Computed values

| Formula | Space group | Case | Functional | Result |
|---|---|---|---|---|
| P42/mnm TiO2(101) on P63/mmc LiO(0001) | - | - | r2SCAN+rVV10 | W_sep 0.52 J/m^2; shortest distance across the interface 1.85 Å; dipole potential step across the interface 1.53 eV |
| CsKPtS2 | Imm2 | - | HSE06 | calculated band-gap energy 2.36 eV |
| chalcopyrite silver aluminum sulfide | - | F atom occupying a S lattice site (F_S) | r2SCAN with HSE06 band edges | emission FWHM at 300 K for hole capture in charge state -1 0.45 eV |
| Al2(CN2)3 | R-3c | (01-12) surface, ending in N over C | r²SCAN | occupied surface-state level above the bulk VBM 0.26 eV; isotropic surface stress f (tensile positive) 0.2 N/m |
| Rb₂CeNp₂S₆ | #12 | - | r2SCAN+rVV10 | formation energy relative to the convex hull 25 meV/atom; cohesive energy of the solid 5.09 eV/atom; theoretical density 4.82 g/cm³; formation energy per atom including spin-orbit coupling -1.943 eV/atom |
| ScPSe₄ | #2 | - | HSE06+SOC | intrinsic Seebeck coefficient at 900 K with DOS scattering -640 uV/K |
| Ba2Ag(PO4)2 | C2/m | - | r2SCAN shifted to the HSE06 gap | calculated absorption onset relative to the band gap 0.08 eV; threshold energy for direct absorption of 10 per micrometer 2.29 eV; optical absorption coefficient for vertical transitions at a wavelength of 589 nm 0.00 per μm; ideal PCE at 0.5 μm absorber thickness (direct transitions only) 8.6 % |
| Y₆O₅F₈ | #21 | - | r²SCAN | CBM effective mass 1.30 m_e |